At the r2SCAN+rVV10 with HSE06 band edges level, Fm-3m HfO2(110) on a P2_1/c Ba3As14(010) substrate shows a valence band offset E_v(HfO2) − E_v(Ba3As14) of -2.87 eV and a conduction band offset E_c(HfO2) − E_c(Ba3As14) of 0.799 eV.
At the r2SCAN+rVV10 with HSE06 band edges level, Pna2_1 ZnSiN2(010) on an I-42m Zr3GeO8(001) substrate shows a valence band offset E_v(ZnSiN2) − E_v(Zr3GeO8) of 1.31 eV and a conduction band offset E_c(ZnSiN2) − E_c(Zr3GeO8) of 0.47 eV.
At the r2SCAN+rVV10 with HSE06 band edges level, Pa-3 PtP2(100) on an I4/mmm Ba2SnO4(001) substrate shows a valence band offset E_v(PtP2) − E_v(Ba2SnO4) of 3.17 eV and a conduction band offset E_c(PtP2) − E_c(Ba2SnO4) of 0.504 eV.
According to r2SCAN+rVV10 with HSE06 band edges, P63mc BeO(10-10) on P-3m1 Rb2PtC2(10-10) has a valence band offset E_v(BeO) − E_v(Rb2PtC2) of -6.05 eV and a conduction band offset E_c(BeO) − E_c(Rb2PtC2) of 2.05 eV.
According to r2SCAN+rVV10 with HSE06 band edges, I-42m Cu2CdGeTe4(110) on a R-3m KErTe2(10-11) substrate (remark: 4f levels left out) has a valence band offset E_v(Cu2CdGeTe4) − E_v(KErTe2) of 0.23 eV and a conduction band offset E_c(Cu2CdGeTe4) − E_c(KErTe2) of -0.89 eV.
According to r2SCAN+rVV10 with HSE06 band edges, P4_2/mnm MgF2(100) on a Fm-3m CeO2(110) substrate has a valence band offset E_v(MgF2) − E_v(CeO2) of -3.65 eV and a conduction band offset E_c(MgF2) − E_c(CeO2) of 2.50 eV.
According to r2SCAN+rVV10 with HSE06 band edges, I222 Ag2BaSnSe4(010) on a F-43m AlAs(111)A substrate has a valence band offset E_v(Ag2BaSnSe4) − E_v(AlAs) of 1.38 eV and a conduction band offset E_c(Ag2BaSnSe4) − E_c(AlAs) of 0.27 eV.
According to r2SCAN+rVV10 with HSE06 band edges, Fm-3m SrTe(100) on an I4/mmm Sr4As2O(001) substrate, coincidence cell 2 has a valence band offset E_v(SrTe) − E_v(Sr4As2O) of -0.659 eV and a conduction band offset E_c(SrTe) − E_c(Sr4As2O) of -0.209 eV.
At the r2SCAN+rVV10 with dielectric-dependent hybrid r2SCAN band edges level, I-42d MgGeAs2(110) on an I-42d AgGaSe2(110) substrate (remark: not checked against measurements) shows a valence band offset E_v(MgGeAs2) − E_v(AgGaSe2) of 0.39 eV and a conduction band offset E_c(MgGeAs2) − E_c(AgGaSe2) of 0.47 eV.
According to r2SCAN+rVV10 with HSE06 band edges, P-3c1 Mg4Ta2O9(0001) on a P6_3/mmc LiNbO2(0001) substrate has a valence band offset E_v(Mg4Ta2O9) − E_v(LiNbO2) of -3.16 eV and a conduction band offset E_c(Mg4Ta2O9) − E_c(LiNbO2) of 0.37 eV.
At the r2SCAN+rVV10 with HSE06 band edges level, P6_3/mmc Li3P(0001) on a P6_3/mmc Sc2O2S(0001) substrate shows a valence band offset E_v(Li3P) − E_v(Sc2O2S) of 2.23 eV and a conduction band offset E_c(Li3P) − E_c(Sc2O2S) of 0.270 eV.
At the r2SCAN+rVV10 with HSE06 band edges level, P3121 GeO2(10-10) on Pnma LaFeO3(110) shows a valence band offset E_v(GeO2) − E_v(LaFeO3) of -2.04 eV and a conduction band offset E_c(GeO2) − E_c(LaFeO3) of -0.262 eV.
According to r2SCAN+rVV10 with HSE06 band edges, R-3 MgTiO3(0001) on a P6_3/mmc WSe2(0001) substrate has a valence band offset E_v(MgTiO3) − E_v(WSe2) of -1.49 eV and a conduction band offset E_c(MgTiO3) − E_c(WSe2) of 2.37 eV.
According to r2SCAN+rVV10 with HSE06 band edges, P4_2/nmc HgI2(001) on a C2/m Al2O3(100) substrate has a valence band offset E_v(HgI2) − E_v(Al2O3) of 1.65 eV and a conduction band offset E_c(HgI2) − E_c(Al2O3) of -3.22 eV.
According to r2SCAN+rVV10 with HSE06 band edges, Fm-3m Na2O(110) on a Fd-3m Ge(110) substrate, coincidence cell 2 has a valence band offset E_v(Na2O) − E_v(Ge) of -3.77 eV and a conduction band offset E_c(Na2O) − E_c(Ge) of -0.853 eV.
According to DFT-HSE06, I-42d ZnSnP2(101) on an I-42d CdSiAs2(101) substrate, coincidence cell 2 (remark: not checked against measurements) has a valence band offset E_v(ZnSnP2) − E_v(CdSiAs2) of -0.19 eV and a conduction band offset E_c(ZnSnP2) − E_c(CdSiAs2) of 0.07 eV.
At the DFT-HSE06 level, F-43m AlAs(110) on an I-42d CdSnP2(110) substrate (remark: not checked against measurements) shows a valence band offset E_v(AlAs) − E_v(CdSnP2) of -0.24 eV and a conduction band offset E_c(AlAs) − E_c(CdSnP2) of 0.53 eV.
At the r2SCAN+rVV10 with HSE06 band edges level, Pmc2_1 InGaN2(100) [wurtzite (11-20)] on an I-42d CuAlS2(101) substrate shows a valence band offset E_v(InGaN2) − E_v(CuAlS2) of 0.21 eV and a conduction band offset E_c(InGaN2) − E_c(CuAlS2) of -1.33 eV.
At the r2SCAN+rVV10 with HSE06 band edges level, F-43m InSb(111)A on a R-3c Al2O3(0001) substrate shows a valence band offset E_v(InSb) − E_v(Al2O3) of 2.78 eV and a conduction band offset E_c(InSb) − E_c(Al2O3) of -5.33 eV.
At the r2SCAN+rVV10 with HSE06 band edges level, C2/c LiTa3O8(110) on a Fm-3m LiI(110) substrate shows a valence band offset E_v(LiTa3O8) − E_v(LiI) of -2.27 eV and a conduction band offset E_c(LiTa3O8) − E_c(LiI) of -2.33 eV.
At the r2SCAN+rVV10 level, Fd-3m Ge(100) on an I-42d ZnGeAs2(100) substrate, coincidence cell 2 (remark: this method missed its lab check) shows a valence band offset E_v(Ge) − E_v(ZnGeAs2) of 0.18 eV and a conduction band offset E_c(Ge) − E_c(ZnGeAs2) of -0.05 eV.
At the r2SCAN+rVV10 with HSE06 band edges level, P4_2/nmc ZrO2(100) on a Cmcm InBr(110) substrate shows a valence band offset E_v(ZrO2) − E_v(InBr) of -2.97 eV and a conduction band offset E_c(ZrO2) − E_c(InBr) of 1.41 eV.
At the r2SCAN+rVV10 with HSE06 band edges level, Fm-3m LiH(100) on Fm-3m LiF(100) shows a valence band offset E_v(LiH) − E_v(LiF) of 4.89 eV and a conduction band offset E_c(LiH) − E_c(LiF) of -3.00 eV.
At the r2SCAN+rVV10 with dielectric-dependent hybrid r2SCAN band edges level, I-42d MgGeP2(110) on I-42d CuGaSe2(110) (remark: not checked against measurements) shows a valence band offset E_v(MgGeP2) − E_v(CuGaSe2) of -0.52 eV and a conduction band offset E_c(MgGeP2) − E_c(CuGaSe2) of 0.43 eV.
According to r2SCAN+rVV10 with HSE06 band edges, Fd-3m MgIn2S4(100) on I-42m Cu2CdSnS4(001) has a valence band offset E_v(MgIn2S4) − E_v(Cu2CdSnS4) of -1.96 eV and a conduction band offset E_c(MgIn2S4) − E_c(Cu2CdSnS4) of -0.300 eV.
At the r2SCAN+rVV10 with HSE06 band edges level, P63/mmc AgCoO2(0001) on P63/mmc MoSe2(0001) shows a valence band offset E_v(AgCoO2) − E_v(MoSe2) of -0.176 eV and a conduction band offset E_c(AgCoO2) − E_c(MoSe2) of 1.22 eV.
According to r2SCAN+rVV10 with HSE06 band edges, R-3m RbLaS2(10-14) on an I4/mmm Ca4P2O(001) substrate has a valence band offset E_v(RbLaS2) − E_v(Ca4P2O) of -1.60 eV and a conduction band offset E_c(RbLaS2) − E_c(Ca4P2O) of -0.205 eV.
At the r2SCAN+rVV10 with HSE06 band edges level, F-43m CuCl(110) on an I-42d CuGaS2(110) substrate (remark: this method missed its lab check) shows a valence band offset E_v(CuCl) − E_v(CuGaS2) of 0.01 eV and a conduction band offset E_c(CuCl) − E_c(CuGaS2) of 0.19 eV.
At the r2SCAN+rVV10 with HSE06 band edges level, I-42d CuInSe2(110) on a P-4m2 InGaAs2(100) [zincblende (110)] substrate (remark: not checked against measurements) shows a valence band offset E_v(CuInSe2) − E_v(InGaAs2) of -0.31 eV and a conduction band offset E_c(CuInSe2) − E_c(InGaAs2) of -0.13 eV.
According to r2SCAN+rVV10 with dielectric-dependent hybrid r2SCAN band edges, P-4m2 InGaP2(100) [zincblende (110)] on a F-43m CdS(110) substrate (remark: not checked against measurements) has a valence band offset E_v(InGaP2) − E_v(CdS) of 1.22 eV and a conduction band offset E_c(InGaP2) − E_c(CdS) of 0.51 eV.
At the r2SCAN+rVV10 with dielectric-dependent hybrid r2SCAN band edges level, F-43m InAs(100) on a P-4m2 CdZnTe2(001) [zincblende (100)] substrate, coincidence cell 4 (remark: not checked against measurements) shows a valence band offset E_v(InAs) − E_v(CdZnTe2) of 0.02 eV and a conduction band offset E_c(InAs) − E_c(CdZnTe2) of -1.50 eV.
According to r2SCAN+rVV10 with HSE06 band edges, Cmcm Al2TiO5(010) on a F-43m AlAs(110) substrate has a valence band offset E_v(Al2TiO5) − E_v(AlAs) of -3.24 eV and a conduction band offset E_c(Al2TiO5) − E_c(AlAs) of -0.496 eV.